* LuCuSi in P6$_{3}$/mmc: PBEsol near-Fermi-level density of states (DOS, window half-width ≈ 0.4 eV) 0.394 states/eV per atom
* HfAuIn in F-43m: SCAN atomic volume 22 Å3/atom
* Na$_{2}$LaAcS$_{4}$ in P2/m: r2SCAN+rVV10 number of 5d electrons per lanthanum atom in filled states 1.7, number of 4f electrons per lanthanum atom in filled states 0.2, normalized first moment of the occupied La 4f projected density of states about the VBM -0.64 eV, number of 6d electrons per actinium atom in filled states 1.8, number of 5f electrons per actinium atom in filled states 0.5, normalized first moment of the occupied Ac 5f projected density of states about the VBM -1.83 eV
* Sn3MoO6 in P21/c: r2SCAN+rVV10 formation energy -1.8 eV atom⁻¹
* BaZrO$_{3}$ in R$\bar{3}$c, interstitial O, in the growth limit that most favours this defect: r2SCAN with HSE06 band edges (remark: further charges may be stable) defect formation energy of the 0 charge state for E$_{F}$ at the valence band edge 2.08 eV, defect formation energy of the -1 charge state for E$_{F}$ at the valence band edge 4.73 eV, defect formation energy of the -2 charge state for E$_{F}$ at the valence band edge 7.13 eV
* suzukiite (BaVSi$_{2}$O$_{7}$): r2SCAN+U number of 2p electrons per oxygen atom in filled states 5.1, normalized first moment of the occupied O 2p projected density of states about the VBM -4.17 eV
* MgNb$_{2}$Ti in P4/mmm: HISS+SOC lowest zone-center optical phonon frequency (negative if imaginary) 94.77 cm⁻¹
* a-Ge$_{36}$Te$_{35}$Se$_{29}$ (at.%): r2SCAN+rVV10 (remark: a learned potential made the glass) harmonic c$_{V}$ at 100 K 0.195 J g⁻¹ K⁻¹, harmonic c$_{V}$ at 150 K 0.227 J g⁻¹ K⁻¹, harmonic c$_{V}$ at 200 K 0.242 J g⁻¹ K⁻¹, harmonic c$_{V}$ at 250 K 0.250 J g⁻¹ K⁻¹, harmonic c$_{V}$ at room temperature 0.255 J g⁻¹ K⁻¹, harmonic c$_{V}$ at 400 K 0.260 J g⁻¹ K⁻¹
* HP2-SiS$_{2}$, S-on-Si antisite, 4e site, x = 0.2, y = 0.13, z = 0.66, in the growth limit that most favours the defect: r2SCAN with HSE06 band edges formation energy with the Fermi level at midgap 2.28 eV
* melilite-type Sr$_{2}$CdGe$_{2}$OS$_{6}$: PBE unit-cell parameter a 9.757 angstrom, length of lattice vector c 6.280 angstrom [expt.: a = 9.608 Å (tetragonal)]
* Mn$_{3}$FeSi$_{4}$ in R3: r²SCAN formation energy -0.3 eV atom⁻¹
* Sc$_{3}$NiZn in Cmcm: r²SCAN Sc 3d projected DOS at the Fermi level (states/eV per Sc atom) 0.75, Ni 3d projected DOS at the Fermi level (states/eV per Ni atom) 0.44, Zn 3d projected DOS at the Fermi level (states/eV per Zn atom) 0.015
* Sr2CoHfO6 in P4/mmm: HSE06 calculated energy gap for one spin direction 2.08 eV
* K2RuCl6 in C2/m, (11-1) surface, ending in KCl2 over Cl: r2SCAN+rVV10 magnetization integrated within the sphere around each topmost Ru atom 1.33 Bohr magnetons
* Mg7NiMo16O32 in Cmm2: r2SCAN+U mass density 5.58 g/cm³, energy relative to competing phases 14 meV atom⁻¹
* Zr4IrCu in P4/mmm: r²SCAN calculated E$_{g}$ (with SOC) 0.00 eV